Calculated properties

PBEsol predicts that ScTi2N3 (Immm) has a conventional cell volume (12 atoms) of 118.1 Å³.